- Ta2WZn in P4/mmm: DFT-r2SCAN Vzz(Ta) -2.83 ×10²¹ V/m², Ta quadrupolar asymmetry parameter ηQ 0.00, magnitude of the Ta quadrupole coupling constant 217 MHz, highest zero-field quadrupole resonance frequency of the Ta nuclei 46.4 MHz, Vzz(W) 8.33 ×10²¹ V/m², W quadrupolar asymmetry parameter ηQ 0.00